First-principles data

SrZr(AsO₄)₂ (space group P3̄m1) by r2SCAN shifted to the HSE06 gap => refractive index at 589 nm (E ⊥ c) 1.75, index of refraction along c at a wavelength of 589 nm 1.80